Computed values

trigonal Mg₃CdCu₆Ga₂ in P3m1 | DFT-r2SCAN | unit cell volume: 174.7 Å³ | number of formula units Z: 1
SrZnO2 in P4/mmm | DFT-PBE | unit cell volume (Z = 1): 57.06 Å³
rhombohedral GaInAsSb in R3m | PET-OMAD-S (machine-learned potential) | unit-cell volume (hexagonal axes): 340.3 Å³ | number of formula units Z: 3
cubic Mg₃NiO₄ in Pm3̄m | DFT-HSE06 | unit cell volume (Z = 1): 73.52 Å³
orthorhombic NbPt₂ in Immm | DFT-r2SCAN | volume of the conventional unit cell: 94.93 Å³ | number of atoms in the cell: 6 | volume per atom: 15.82 Å³
hexagonal LaTeCl in P6₃mc | PBE+D3(BJ) (remark: doubtful) | unit-cell volume (6 atoms): 196.5 Å³
tetragonal Zr₈AlGa in P4/m | r2SCAN+SOC | cell volume V: 215.2 Å³ | number of formula units Z: 1
monoclinic Ta₂SnO₆ in C2/c | r2SCAN+D3(BJ)-ATM | conventional cell volume: 463.4 Å³ | number of formula units Z: 4 | volume per atom: 12.87 Å³
elpasolite Cs₂NaInBr₆ | SevenNet-0 (machine-learned potential) | volume of the conventional unit cell: 1478 Å³ | number of formula units Z: 4
tetragonal HfTa₄Nb₅ in P4/mmm | DFT-r2SCAN | conventional cell volume: 184.5 Å³ | number of formula units Z: 1
tetragonal Co₂Rh₅Pt in I4/mmm | DFT-PBEsol | unit-cell volume (16 atoms): 209.6 Å³
tetragonal AsTeO₄F in P4/n | r2SCAN+D4 | volume of the unit cell: 201.7 Å³ | number of atoms in the cell: 14
TaMo3 in P4/mmm | DFT-r2SCAN | unit cell volume (4 atoms): 64.52 Å³
cubic CdHfF₆ in Fm3̄m | r2SCAN+D3(BJ) | cell volume: 597.7 Å³ | number of atoms in the cell: 32 | volume per atom: 18.68 Å³
cubic Yb₂RhH₆ in Fm3̄m | DFT-r2SCAN | unit cell volume: 361.1 Å³ | number of formula units Z: 4
tetragonal Sm₁₆IrZn₇Sb₃₂ in I4̄2m | r2SCAN+rVV10 | conventional cell volume: 2971 Å³ | number of atoms in the cell: 112
tetragonal MgCuSi₂P₄ in I4̄ | DFT-r2SCAN | unit cell volume: 308.8 Å³ | number of atoms in the cell: 16
ZnCd4SSe4 in Imm2 | PET-OMat-S (machine-learned potential) | volume of the unit cell (20 atoms): 555.3 Å³ | volume per atom: 27.76 Å³
tetragonal Hf₄Fe₃Zn in P4/mmm | DFT-PBEsol | cell volume: 124.0 Å³ | number of atoms in the cell: 8
tetragonal Rb₂RaU₂O₇ in I4/mmm | r2SCAN+U | unit-cell volume: 444.2 Å³ | number of formula units Z: 2
Hf2CBi in R-3m | DFT-r2SCAN | cell volume V (hexagonal axes): 220.4 Å³ | number of atoms in the cell: 12
monoclinic Sn₃Br₈ in P2₁/c | rVV10 | unit cell volume: 708.1 Å³ | number of formula units Z: 2 | volume per atom: 32.19 Å³
tetragonal CaPtNiSi₂ in I4̄m2 | optPBE-vdW | cell volume (Z = 2): 168.2 Å³ | volume per atom: 16.82 Å³
orthorhombic SnSi₃O₈ in Immm | LDA+U | unit cell volume: 211.2 Å³ | number of formula units Z: 2 | volume per atom: 8.800 Å³